formula; space group; system; functional; calculated band gap [eV]
Mg2MoPt3; No. 123; -; r²SCAN; 0.00
Ta3Mo; -; thin (100)-oriented layer, about 9 Å thick ({110} on the underlying cubic axes), with Cr for the outermost Mo; GGA-PBEsol; 0.00
Na3PtF7; No. 8; -; r²SCAN; 2.76
K3LuF6; C2/m; -; HSE06; 8.25
La6RuSe5; No. 12; -; HSE06; 0.00
Ag3Ga3S3Te2Se; No. 157; on the lattice of In3Ga3S3Te2Se; rVV10; 0.00
Cu2Mn3Ti(PO4)6; P1; -; HSE06; 2.10
RbSn2VBr8; No. 2; -; HSE06; 1.80
ScCo4Zn8; No. 139; -; r²SCAN; 0.00
AlNbO4; No. 109; -; B3PW91; 3.94
InScB2N4; P3m1; on the lattice of InAlB2N4; HSE03; 2.52
Cu3NbS4; No. 121; on the lattice of Cu3NbSe4; M05-2X; 4.16